r²SCAN+U and HSE06 predicts that monoclinic TiV<sub>3</sub>O<sub>8</sub> (space group Cc, monoclinic) has an ε<sub>inf</sub> of 5.33, an ionic part of the relative permittivity of 13.3, a refractive index of 2.31, a birefringence of 0.095, a reflectivity below the band gap of 0.156 and a high-frequency polarizability α<sub>∞</sub> of 19.6 Å³ per formula unit.
HSE06 hybrid DFT gives monoclinic LaAg<sub>2</sub>BiS<sub>4</sub> (space group P2/m, monoclinic) an ε<sub>inf</sub> of 9.48, a refractive index of 3.08, a birefringence of 0.349, a reflectivity below the band gap of 0.260 and a high-frequency polarizability α<sub>∞</sub> of 32.3 Å³ per formula unit.
r²SCAN+U and HSE06 gives ZnFe(CO3)2 (space group P-1) an ε<sub>inf</sub> of 3.14, an ionic part of the relative permittivity of 5.34, a refractive index of 1.77, a birefringence of 0.223, a reflectivity below the band gap of 0.078 and a high-frequency polarizability α<sub>∞</sub> of 9.51 Å³ per formula unit.
r²SCAN and r²SCAN+rVV10 gives monoclinic Ba<sub>6</sub>TeSe<sub>2</sub>S<sub>3</sub> (space group C2/m, monoclinic) an ε<sub>inf</sub> of 4.75, an ionic part of the relative permittivity of 7.84, a refractive index of 2.18, a birefringence of 0.007, a reflectivity below the band gap of 0.138 and a high-frequency polarizability α<sub>∞</sub> of 56.4 Å³ per formula unit.
r²SCAN+U and HSE06 gives MnAlCrO4 (space group Imma) an ε<sub>inf</sub> of 3.85, an ionic part of the relative permittivity of 5.37, a refractive index of 1.96, a birefringence of 0.073, a reflectivity below the band gap of 0.106 and a high-frequency polarizability α<sub>∞</sub> of 8.39 Å³ per formula unit.
r2SCAN meta-GGA predicts that hexagonal Y<sub>2</sub>CuAuO<sub>4</sub> (space group P-6m2, hexagonal) has an ε<sub>inf</sub> of 4.89, an ionic part of the relative permittivity of 5.79, a refractive index of 2.21, a birefringence of 0.135, a reflectivity below the band gap of 0.142 and a high-frequency polarizability α<sub>∞</sub> of 17.1 Å³ per formula unit.
r2SCAN meta-GGA predicts that orthorhombic Bi<sub>3</sub>GaO<sub>6</sub> (space group Cmc2<sub>1</sub>, orthorhombic) (remark: has imaginary modes) has an ε<sub>inf</sub> of 5.62, a refractive index of 2.37, a birefringence of 0.076, a reflectivity below the band gap of 0.165, a high-frequency polarizability α<sub>∞</sub> of 22.3 Å³ per formula unit and a wavenumber of the highest-lying longitudinal polar phonon of 680 1/cm.
r²SCAN and r²SCAN+rVV10 predicts that monoclinic SnGeS<sub>3</sub> (space group P2<sub>1</sub>/c, monoclinic) has an ε<sub>inf</sub> of 7.18, an ionic part of the relative permittivity of 20.1, a refractive index of 2.68, a birefringence of 0.228, a reflectivity below the band gap of 0.208 and a high-frequency polarizability α<sub>∞</sub> of 19.7 Å³ per formula unit.